Formula, Symmetry, Theory, Result
CrSe3, "P21/m, monoclinic", r²SCAN+rVV10, cell volume 182.1 Å³; number of atoms in the cell 8
Ag2MgSnSe4, "I-42m, tetragonal", r²SCAN+rVV10, volume of the unit cell (16 atoms) 431.5 Å³
YBi2ScO8, "P2/c, monoclinic", r²SCAN+rVV10, unit-cell volume 304.8 Å³; number of formula units Z 2; volume per atom 12.70 Å³
Y4Ni6TlInGe8, "I-42m, tetragonal", HSE12, unit cell volume 683.0 Å³; number of formula units Z 2; volume per atom 17.08 Å³